Within r²SCAN shifted to the HSE06 gap with spin–orbit coupling, monoclinic InRhI₆ (indium rhodium iodide) in C2 is found to have a refractive index at 589 nm (at 30° from c) of 3.00, a refractive index at 589 nm (at 11° from a) of 3.20 and a refractive index at 589 nm (along b) of 3.21.

alpha-dysprosium(III) sulfide was studied in r²SCAN shifted to the HSE06 gap, where its refractive index at 589 nm (along a) equals 2.87, its refractive index at 589 nm (along b) equals 2.85 and its refractive index at 589 nm (along c) equals 2.90.

Within r²SCAN+rVV10 shifted to the HSE06 gap, tetragonal CuCd₂GaSe₄ (copper cadmium gallium selenide) in I-42m is found to have a refractive index at 589 nm (across c) of 2.89 and a refractive index at 589 nm (along c) of 2.80.

Within r²SCAN+U shifted to the HSE06 gap, rhombohedral NaSc₂UO₆ (sodium scandium uranium oxide) in R3 is found to have a refractive index at 589 nm (across c) of 2.05 and a refractive index at 589 nm (along c) of 2.01.

Within r²SCAN shifted to the HSE06 gap, monoclinic Rb₄Be₃O₅ (rubidium beryllium oxide) in C2/c is found to have a refractive index at 589 nm (along b) of 1.65, a refractive index at 589 nm (at 58° from a) of 1.66 and a refractive index at 589 nm (at 30° from c) of 1.67.

C2H3O3PPb in R-3 was studied in r²SCAN+rVV10 shifted to the HSE06 gap, where its refractive index at 589 nm (across c) equals 1.84 and its refractive index at 589 nm (along c) equals 1.78.

Within r²SCAN shifted to the HSE06 gap, orthorhombic YAl₂N₃ (yttrium aluminum nitride) in Cmc2₁ is found to have a refractive index at 589 nm (along a) of 2.27, a refractive index at 589 nm (along b) of 2.24 and a refractive index at 589 nm (along c) of 2.23.

Within r²SCAN+rVV10 shifted to the HSE06 gap, triclinic C₁₈H₁₀N₄O₄Zn in P-1 is found to have a refractive index at 589 nm (at 40° from b) of 1.62, a refractive index at 589 nm (at 34° from a) of 2.01 and a refractive index at 589 nm (at 26° from c) of 2.12.

Within r²SCAN shifted to the HSE06 gap, Mg2Cr3TiS8 in R-3m is found to have a refractive index at 589 nm (across c) of 2.31 and a refractive index at 589 nm (along c) of 2.15.

trigonal MgZnNiTi₃O₉ in P3 was studied in r²SCAN+U shifted to the HSE06 gap, where its refractive index at 589 nm (across c) equals 2.28 and its refractive index at 589 nm (along c) equals 2.12.

monoclinic Rb₂UI₂Br₄ in C2/m was studied in r²SCAN+U shifted to the HSE06 gap, where its refractive index at 589 nm (at 9° from b) equals 1.83, its refractive index at 589 nm (at 9° from c) equals 1.83 and its refractive index at 589 nm (perpendicular to the bc plane) equals 1.88.

triclinic Mg₄VN₄ (magnesium vanadium nitride) in P-1 was studied in r²SCAN shifted to the HSE06 gap, where its refractive index at 589 nm (at 40° from a) equals 1.71, its refractive index at 589 nm (at 17° from b) equals 1.94 and its refractive index at 589 nm (at 27° from c) equals 2.20.

rhombohedral KTl₂InCl₆ (potassium thallium indium chloride) in R-3 was studied in r²SCAN+rVV10 shifted to the HSE06 gap, where its refractive index at 589 nm (across c) equals 1.88 and its refractive index at 589 nm (along c) equals 1.87.

tetragonal LiAuIn₂Se₄ (lithium gold indium selenide) in I-42m was studied in r²SCAN+rVV10 shifted to the HSE06 gap, where its refractive index at 589 nm (across c) equals 2.85 and its refractive index at 589 nm (along c) equals 3.05.

β-nickel(II) pyrophosphate was studied in r²SCAN+U shifted to the HSE06 gap, where its refractive index at 589 nm (at 7° from c) equals 1.74, its refractive index at 589 nm (along b) equals 1.76 and its refractive index at 589 nm (nearly perpendicular to the bc plane) equals 1.76.

Within r²SCAN shifted to the HSE06 gap, tetragonal TbHoZn₂As₂O₂ in P4mm is found to have a refractive index at 589 nm (across c) of 3.50 and a refractive index at 589 nm (along c) of 3.17.

rhombohedral ScIn₂CrO₆ (scandium indium chromium oxide) in R3 was studied in r²SCAN+U shifted to the HSE06 gap, where its refractive index at 589 nm (across c) equals 2.11 and its refractive index at 589 nm (along c) equals 2.07.

tetragonal Ba₂Sr₂Bi₂O (barium strontium bismuth oxide) in I4/mmm was studied in r²SCAN shifted to the HSE06 gap with spin–orbit coupling, where its refractive index at 589 nm (across c) equals 3.44 and its refractive index at 589 nm (along c) equals 3.89.

monoclinic SrCaPb₂Cl₈ (strontium calcium lead chloride) in P2/m was studied in r²SCAN+rVV10 shifted to the HSE06 gap, where its refractive index at 589 nm (at 29° from c) equals 1.85, its refractive index at 589 nm (at 29° from a) equals 1.88 and its refractive index at 589 nm (along b) equals 1.91.

Within r²SCAN+rVV10 shifted to the HSE06 gap, orthorhombic SrZnSnSe₄ (strontium zinc tin selenide) in Ama2 is found to have a refractive index at 589 nm (along a) of 2.59, a refractive index at 589 nm (along b) of 2.64 and a refractive index at 589 nm (along c) of 2.92.

Within r²SCAN shifted to the HSE06 gap, rhombohedral AgScS₂ (silver scandium sulfide) in R3m is found to have a refractive index at 589 nm (across c) of 2.82 and a refractive index at 589 nm (along c) of 2.94.

orthorhombic Cu₂CoSiS₄ in Pmn2₁ was studied in r²SCAN shifted to the HSE06 gap, where its refractive index at 589 nm (along a) equals 2.88, its refractive index at 589 nm (along b) equals 3.07 and its refractive index at 589 nm (along c) equals 2.96.

triclinic C₁₁H₁₆N₂O₃ in P-1 was studied in r²SCAN+rVV10 shifted to the HSE06 gap, where its refractive index at 589 nm (at 23° from b) equals 1.58, its refractive index at 589 nm (at 15° from a) equals 1.77 and its refractive index at 589 nm (at 24° from c) equals 1.92.

monoclinic Na₂Pt(SeO₃)₂ in C2/m was studied in r²SCAN shifted to the HSE06 gap, where its refractive index at 589 nm (perpendicular to the bc plane) equals 1.80, its refractive index at 589 nm (along c) equals 1.86 and its refractive index at 589 nm (along b) equals 2.04.

Within r²SCAN+rVV10 shifted to the HSE06 gap, orthorhombic CsTl₂MgCl₅ (cesium thallium magnesium chloride) in Immm is found to have a refractive index at 589 nm (along a) of 1.88, a refractive index at 589 nm (along b) of 1.86 and a refractive index at 589 nm (along c) of 1.92.

monoclinic C₁₁H₁₂F₂O₄ in C2 was studied in r²SCAN+rVV10 shifted to the HSE06 gap, where its refractive index at 589 nm (along b) equals 1.65, its refractive index at 589 nm (at 22° from c) equals 1.66 and its refractive index at 589 nm (at 13° from a) equals 1.72.

Within r²SCAN shifted to the HSE06 gap with spin–orbit coupling, RbHIF7 in P-1 is found to have a refractive index at 589 nm (at 57° from c) of 1.53, a refractive index at 589 nm (at 35° from a) of 1.58 and a refractive index at 589 nm (at 20° from b) of 1.61.

Within r²SCAN+rVV10 shifted to the HSE06 gap, monoclinic C₁₁H₁₃BrO₂Se in Cc is found to have a refractive index at 589 nm (along b) of 1.64, a refractive index at 589 nm (at 13° from a) of 1.91 and a refractive index at 589 nm (at 16° from c) of 1.97.

monoclinic C₂H₅NS in P2₁/c was studied in r²SCAN+rVV10 shifted to the HSE06 gap, where its refractive index at 589 nm (perpendicular to the bc plane) equals 1.65, its refractive index at 589 nm (along c) equals 1.83 and its refractive index at 589 nm (along b) equals 2.01.

orthorhombic Mn₂ScO₅ (manganese scandium oxide) in Pbam was studied in r²SCAN+U shifted to the HSE06 gap, where its refractive index at 589 nm (along a) equals 2.28, its refractive index at 589 nm (along b) equals 2.41 and its refractive index at 589 nm (along c) equals 2.46.

tetragonal NaAgInF₆ (sodium silver indium fluoride) in P4₂nm was studied in r²SCAN shifted to the HSE06 gap, where its refractive index at 589 nm (across c) equals 1.66 and its refractive index at 589 nm (along c) equals 1.57.

monoclinic Cs₂SrP₂O₇ in C2/c was studied in r²SCAN shifted to the HSE06 gap, where its refractive index at 589 nm (perpendicular to the ab plane) equals 1.62, its refractive index at 589 nm (along a) equals 1.64 and its refractive index at 589 nm (along b) equals 1.65.